Compound, Space group, System, Functional, Result
PbFe3(CO3)4, C2, -, r2SCAN+U, net magnetic moment μ 0.20 μB/atom
C26H34N4, P-1, at 3 GPa, HSE06+D3, unit cell dimension a 4.891 angstrom; cell parameter along the b axis 7.821 angstrom; lattice constant c 11.86 angstrom; crystal density 1.505 g cm⁻³; average distance from each atom to its closest neighbor 1.140 angstrom; shortest H nearest-neighbour distance 1.076 angstrom
C22H30O4S2Si2, P-1, -, r2SCAN+rVV10, convex hull distance ΔE_hull 332 meV per atom; atomization energy per atom 4.58 eV per atom; crystal density 1.35 g cm⁻³
Ca2Ag3AsO6, C2/m, -, DFT-r2SCAN, valence-band hole effective mass at an angle of 11° to c 0.93 m_0; mh* along b 1.9 m_0; effective mass of holes at 11° to the bc-plane normal 5.1 m_0